formula & space group & functional & Fermi-level density of states g(E$_{F}$) in the presence of SOC [per eV per atom] \\
\hline
Y$_{6}$IrIn$_{2}$ & #38 & DFT-r2SCAN & 0.88 \\
Pb2MnSbO8 & C2/m & DFT-r2SCAN & 0.07 \\